Simulation summary

When rhombohedral CdKN3O6 (R3, rhombohedral) is calculated with DFT (PBEsol), the cell volume V (hexagonal axes) is 452.5 Å³ and the number of atoms in the cell is 33.

When orthorhombic AlPt2Sc (Pnma, orthorhombic) is calculated with r2SCAN meta-GGA, the unit cell volume is 254.4 Å³ and the number of atoms in the cell is 16.

We ran r2SCAN meta-GGA on monoclinic Hf3N2O3 (Cm, monoclinic) and found that its unit cell volume (Z = 4) is 447.0 Å³.

When tetragonal AuCa4Pt (P4/mmm, tetragonal) is calculated with r2SCAN+D3(BJ), the unit cell volume is 172.3 Å³, the number of formula units Z is 1 and the volume per atom is 28.72 Å³.

We ran r2SCAN+rVV10 on orthorhombic BiCl3Cs2F2 (Cmcm, orthorhombic) and found that its unit-cell volume (32 atoms) is 893.8 Å³ and its volume per atom is 27.93 Å³.

We ran GAM on tetragonal Ga2LiRbS4 (I-4, tetragonal) and found that its unit cell volume is 400.9 Å³ and its number of formula units Z is 2.

We ran r2SCAN meta-GGA on orthorhombic GdGeRu (Pnma, orthorhombic) and found that its unit cell volume is 227.3 Å³ and its number of formula units Z is 4.

We ran r2SCAN+rVV10 on monoclinic Mo2Se5Sn (P2_1/m, monoclinic) and found that its cell volume V (16 atoms) is 392.2 Å³.

When orthorhombic Hg3LaSi (Fmm2, orthorhombic) is calculated with TM, the unit cell volume (Z = 4) is 460.0 Å³.

We ran DFT-LDA on triclinic CuGaHg2S3Te (P1, triclinic) and found that its unit-cell volume (Z = 1) is 184.1 Å³.

When orthorhombic Co5CuPt2 (Cmmm, orthorhombic) is calculated with HSE06 hybrid DFT (remark: doubtful: it relaxed to a cell whose proportions differ from the given one's by over 8%), the unit cell volume (16 atoms) is 212.7 Å³.

We ran HSE06 hybrid DFT on rhombohedral Cu2PdZn2 (R-3m, rhombohedral) and found that its unit cell volume (hexagonal axes, Z = 3) is 201.1 Å³.

When MgLaScIn (Imm2) is calculated with SG4, the cell volume V is 205.9 Å³, the number of atoms in the cell is 8 and the volume per atom is 25.73 Å³.

When orthorhombic Cu2NiRh (Pmm2, orthorhombic) is calculated with r2SCAN meta-GGA, the unit cell volume (4 atoms) is 47.85 Å³.

When tetragonal AuNa2 (I4/mcm, tetragonal) is calculated with PET-MAD-S 1.6 (machine-learned potential), the cell volume V is 297.4 Å³ and the number of atoms in the cell is 12.

We ran DFT (PBEsol) on tetragonal Br2Cr (P4_2/mnm, tetragonal) (remark: doubtful: it relaxed to a cell whose proportions differ from the given one's by over 8%) and found that its unit cell volume (6 atoms) is 150.0 Å³.

We ran DFT-LDA on L12 Ir3Zr and found that its unit cell volume is 60.27 Å³, its number of atoms in the cell is 4 and its volume per atom is 15.07 Å³.

We ran r2SCAN+rVV10 on hexagonal La3Sb5Sc (P6_3/mcm, hexagonal) and found that its cell volume is 514.1 Å³ and its number of formula units Z is 2.

When cubic GaMn2Ta (Fm-3m, cubic) is calculated with r2SCAN meta-GGA, the volume of the conventional unit cell (Z = 4) is 232.7 Å³.

When IrSb (Fm-3m) is calculated with TM, the cell volume V (Z = 4) is 154.2 Å³ and the volume per atom is 19.27 Å³.

We ran DFT (PBEsol) on monoclinic LuNbS4 (C2/c, monoclinic) and found that its unit cell volume (Z = 4) is 483.9 Å³.

When Pb2HfZrO6 (P4/mmm) is calculated with DFT (PBEsol), the cell volume is 140.4 Å³ and the number of formula units Z is 1.

When marcasite FeTe2 (Pnnm, orthorhombic) is calculated with HSE06+D3, the unit-cell volume (6 atoms) is 120.5 Å³.

We ran PET-OMAD-S (machine-learned potential) on hexagonal Au2Cu (P6_3/mmc, hexagonal) and found that its cell volume V (6 atoms) is 91.68 Å³.